Calculated properties

When CsLi2F3 (#139) is calculated with MS1, the formation energy per atom is -2.81 eV per atom.

We ran rev-vdW-DF2 on Ge2TeI2 (#166) and found that its formation energy per atom is -0.23 eV per atom.